First-principles data

## cubic Zr2MoIn (space group Fm-3m), double counting: fixed, bands: pbesol, kelvin: 600
PBEsol+DMFT at 600 K with a fixed double counting results
magnetic ions' share of the states at the poorer edge of the gap by DMFT, taken as 0 if there is no gap or a wide band sets it: 0.00 %

## cubic Cs2PdH6 (space group Fm-3m)
DFT-PBEsol results
Poisson's ratio (Hill average): 0.320
longitudinal speed of sound in a polycrystal: 2.411 km/s
transverse speed of sound in a polycrystal: 1.241 km/s
elastic Debye temperature: 154.1 K

## cubic Mo4Au3O12 (space group Im-3), -2% biaxial strain in the (001) plane
PET-OMat-S (machine-learned potential) results
volume: 12.3 Å³/atom

## orthorhombic Ag3BSe4 (space group Pmn21)
DFT (r2SCAN) results
field gradient Vzz (B): 0.26 ×10²¹ V/m²
field gradient's asymmetry (B): 0.13
quadrupole coupling size (B): 0.251 MHz
highest NQR line (B): 0.126 MHz

## B2 TiRe(111) grown on bcc W(111), fit 3
r2SCAN+rVV10 results
work of separation: 8.66 J/m²
shortest distance across: 2.58 Å
contact potential: 0.212 eV

## orthorhombic Ba2Au3Pb (space group Pmm2), on the lattice of Ba2Au3Ge
hybrid DFT (HSE06) results
lowest optical phonon at the zone centre (negative if imaginary): 30.54 cm⁻¹

## hexagonal Zr3Rh2PdAl3 (space group P-62m)
DFT (r2SCAN) results
shear modulus: 58.5 GPa
Young's modulus: 156 GPa
Poisson ratio: 0.33
density: 7.11 g/cm³
hydrostatic bulk modulus: 155 GPa
universal anisotropy index: 1.3

## K3Sm2SbTe6 (space group C2/m)
r2SCAN+rVV10 results
remark: 4f levels left out
calculated band gap: 2.04 eV

## hexagonal Tl2TiSi3O9 (space group P63/m)
DFT (r2SCAN) results
volume: 13.6 Å³/atom

## monoclinic Cu2ZnGeTe4 (space group C2)
DFT-PBEsol results
calculated band gap: 0.00 eV

## orthorhombic Ga3BP3Sb (space group Amm2), on the lattice of Al3BP3Sb
hybrid DFT (HSE06) results
calculated band gap: 1.52 eV

## orthorhombic ordered Ta0.25Nb0.75Mo (space group Pmmm)
HSE12s results
density of states within about 0.2 eV of the Fermi level: 0.552 states/eV per atom